| Crystal | Symmetry | Theory | Bulk modulus [GPa] |
|---|---|---|---|
| PbFeO(BO3) | Pnma | MS2 | 85 |